formula  space group  theory  result
HgSb2O6  P-31m  r²SCAN+rVV10  volume of the conventional unit cell 118.3 Å³; number of atoms in the cell 9
hafnium zirconium gallium antimonide HfZr5GaSb2  Amm2  r²SCAN  volume of the conventional unit cell 393.6 Å³; number of atoms in the cell 18
intermetallic Pd2AgGa6  C2/m  r²SCAN  volume of the conventional unit cell (Z = 2) 302.4 Å³
LaPtSbO6  P-31m  HSE  volume of the conventional unit cell 253.1 Å³; number of atoms in the cell 18
La2Sc2N3F3  Pm  r²SCAN  volume of the conventional unit cell (Z = 1) 152.1 Å³
lanthanum nickel zinc germanide LaNiZnGe  R3m  OFR2  volume of the conventional unit cell (hexagonal axes, Z = 3) 230.7 Å³
In4Ga2Sb3As3  P-4m2  r²SCAN  volume of the conventional unit cell (Z = 1) 356.8 Å³; volume per atom 29.73 Å³
zinc aluminum selenide ZnAl2Se4  I-42m  HSE  volume of the conventional unit cell (Z = 2) 338.5 Å³
zirconium phosphide ZrP  Fm-3m  r²SCAN  volume of the conventional unit cell 148.2 Å³; number of formula units Z 4; volume per atom 18.52 Å³
zirconium nickel sulfide ZrNi4S4  I-42m  r²SCAN  volume of the conventional unit cell 299.1 Å³; number of atoms in the cell 18
magnesium scandium silicide MgScSi2  P4/mmm  HSE  volume of the conventional unit cell 67.81 Å³; number of formula units Z 1
La2Sn2O5Se2  I4/mmm  MACE-MPA-0+D3(BJ) (machine-learned potential)  volume of the conventional unit cell 411.4 Å³; number of atoms in the cell 22
zinc iron scandium oxide Zn7FeScO10  R3m  r²SCAN+U  volume of the conventional unit cell (hexagonal axes, Z = 3) 666.9 Å³
rock-salt SiC  Fm-3m  DFT-LDA  volume of the conventional unit cell 63.81 Å³; number of atoms in the cell 8
PbCdSSe  R3m  PET-MAD-S 1.6 (machine-learned potential)  volume of the conventional unit cell (hexagonal axes, Z = 3) 347.0 Å³
mercury iron oxide HgFe2O4  Fd-3m  r²SCAN+U  volume of the conventional unit cell 683.8 Å³; number of formula units Z 8
manganese scandium oxide Mn3ScO6  P1  r²SCAN  volume of the conventional unit cell 209.2 Å³; number of formula units Z 2; volume per atom 10.46 Å³
strontium mercury germanide SrHg3Ge  P4/nmm  r²SCAN  volume of the conventional unit cell (10 atoms) 257.0 Å³; volume per atom 25.70 Å³
DyRu2BP  Cmcm  HSE  volume of the conventional unit cell 294.9 Å³; number of atoms in the cell 20
sodium cerium protactinium selenide Na2CePaSe4  P2/m  r²SCAN+rVV10  volume of the conventional unit cell (Z = 1) 213.1 Å³
tantalum vanadium silicide Ta2VSi6  C222  GGA-PBE  volume of the conventional unit cell 255.0 Å³; number of formula units Z 2
intermetallic SrCuNiZn2  Cmcm  r²SCAN  volume of the conventional unit cell 360.5 Å³; number of atoms in the cell 20; volume per atom 18.02 Å³
yttrium copper oxide Y3CuO5  C2/m  r²SCAN  volume of the conventional unit cell 2102 Å³; number of atoms in the cell 144; volume per atom 14.60 Å³
ScCu2O4  I41/a  GGA-PBEsol  volume of the conventional unit cell (28 atoms) 272.9 Å³